## Ca2Ga2Al2Se3S5 (P1)
PET-OMat-S (machine-learned potential) results
volume of the conventional unit cell: 344.8 Å³
number of atoms in the cell: 14
volume per atom: 24.63 Å³

## θ-copper dialuminide
LAK results
conventional cell volume (Z = 4): 175.7 Å³

## Ca4AsPF2 (Pmm2)
MS0 results
volume of the conventional unit cell: 177.4 Å³
number of formula units Z: 1

## silica (Pnma)
rigid-ion Morse (force field) results
cell volume (Z = 4): 111.7 Å³

## Al2ZrO5 (Cmcm)
r2SCAN results
volume of the conventional unit cell: 356.7 Å³
number of formula units Z: 4

## Y2MgSi2 (P4/mbm)
r2SCAN results
cell volume V (Z = 2): 217.7 Å³

## Ru3RhGe4 (R3)
r2SCAN results
conventional cell volume (hexagonal axes): 345.6 Å³
number of formula units Z: 3

## Hg3In2Te6 (C2)
r2SCAN results
volume of the unit cell (Z = 2): 786.3 Å³

## TiV2O7 (Pa-3)
r2SCAN results
unit cell volume: 629.2 Å³
number of formula units Z: 4
volume per atom: 15.73 Å³

## Li2BaSrSb2 (P-3m1)
r2SCAN results
unit-cell volume (6 atoms): 180.5 Å³

## CuAu-ordered InGaP2 (P-4m2)
r2SCAN results
unit-cell volume: 92.09 Å³
number of formula units Z: 1
volume per atom: 23.02 Å³

## NeAs2 (P6_3/mmc)
r²SCAN+D4 results
volume of the unit cell (6 atoms): 161.3 Å³
volume per atom: 26.89 Å³